First-principles data

With DFT-PBEsol, we obtain for NaLiCoAlO4 (space group Cm) a unit cell volume of 140.2 Å³ and a number of formula units Z of 2. Calculations on In$_2$Te$_5$ (space group I4/m) with r2SCAN+rVV10 yield a unit cell volume (Z = 2) of 484.4 Å³.